DFT results

Formula; Space group; Case; Theory; Remark; Result
orthorhombic Ca2HFBrCl; I212121, #24; -; HSE06+D3(BJ); -; compression modulus 41 GPa
hexagonal Al3AgCa3Si2; P-62m, #189; -; r2SCAN; -; "Ag 4d orbital occupancy per atom 9.7; centroid of the occupied Ag 4d PDOS (E_F = 0) -5.80 eV; Al 3p orbital occupancy per atom 2.5; centroid of the occupied Al 3p PDOS (E_F = 0) -3.21 eV; Si 3p orbital occupancy per atom 3.6; centroid of the occupied Si 3p PDOS (E_F = 0) -2.53 eV"
m-HfO2; -; Hf vacancy; r2SCAN with HSE06 band edges; further charges may be stable; "(+1/0) thermodynamic transition level above the valence band edge 0.58 eV; (+1/0) thermodynamic transition level below the conduction band edge 5.11 eV; (0/-3) thermodynamic transition level above the valence band edge 1.76 eV; (0/-3) thermodynamic transition level below the conduction band edge 3.93 eV; (-3/-4) thermodynamic transition level above the valence band edge 2.09 eV; (-3/-4) thermodynamic transition level below the conduction band edge 3.60 eV"
monoclinic CaPO3; P21/c, #14; at 300 K; r2SCAN; -; "median free path of the heat carriers 25 nm; median speed of heat-carrying phonons 2.8 km s⁻¹; thermal-conductivity-weighted median phonon lifetime 8.5 ps"
tetragonal VPbO3; -; -; r2SCAN+U; -; "F_vib(50 K) 60 meV atom⁻¹; F_vib(100 K) 58 meV atom⁻¹; F_vib(200 K) 46 meV atom⁻¹; F_vib(298 K) 26 meV atom⁻¹; F_vib(600 K) -73 meV atom⁻¹; F_vib(1000 K) -259 meV atom⁻¹"
Rb2FeTe2; Ibam; -; r2SCAN+rVV10; -; "electric field gradient V_zz at Rb -1.72 ×10²¹ V/m²; (V_xx − V_yy)/V_zz at the Rb site 0.04; magnitude of the Rb quadrupole coupling constant 5.55 MHz; max. NQR freq. (Rb) 2.77 MHz; electric field gradient V_zz at Fe -0.68 ×10²¹ V/m²; (V_xx − V_yy)/V_zz at the Fe site 0.55"
hexagonal Ti5Ge3; P63/mcm, #193; dilute As solute; r2SCAN; it replaces Ge; "dissolution enthalpy under solute-saturated conditions 0.01 eV; ΔV -0.9 Å³ per solute atom"
hexagonal VHfCAs; P63mc, #186; -; r2SCAN; -; ⟨ε_2^inter⟩ (800–2500 nm) 40
Cs5CuO2Te; P4/mmm; at 1.5 GPa; PBEsol; doubtful; "one-third of the trace of the high-frequency dielectric tensor 4.020; mean long-wavelength refractive index 2.005"
orthorhombic HfMnCuSe4; Imma, #74; -; HSE06; -; calculated E_g (one spin channel) 0.77 eV
MnNi5Pt2; Pbam; -; r2SCAN; -; "Drude plasma frequency 5.02 eV; Fermi-surface rms average of v_F 3.86 ×10⁵ m/s; electrical resistivity times electron MFP 11.0 ×10⁻¹⁶ Ω m²; minimum plasma frequency 4.63 eV; maximum plasma frequency 5.33 eV; resistivity × MFP along the best axis 9.46 ×10⁻¹⁶ Ω m²"
Al2CaO4-II; -; -; r2SCAN; -; bulk modulus 85.9 GPa
NASICON-type NaTi2As3O12; -; -; r2SCAN; has imaginary modes; "lowest phonon frequency ω_min (imaginary shown as negative) -22 cm^-1; phonon cutoff frequency 1041 cm^-1; frequency of the highest longitudinal optical (LO) mode at the Γ point 1041 cm^-1"
monoclinic Tc4U2La3; C2/m, #12; -; r2SCAN; -; resistivity × MFP, worst axis 34.8 ×10⁻¹⁶ Ω m²
orthorhombic AlZnPt; Cmcm, #63; -; r2SCAN; -; average volume per atom 14.9 Å³/atom
tetragonal ordered Ge0.5Si0.5S2; I-4, #82; Si vacancy; r2SCAN with HSE06 band edges; further charges may be stable; "(+2/0) thermodynamic transition level above the valence band edge 0.94 eV; (+2/0) thermodynamic transition level below the conduction band edge 2.64 eV; (0/-2) thermodynamic transition level above the valence band edge 2.56 eV; (0/-2) thermodynamic transition level below the conduction band edge 1.02 eV"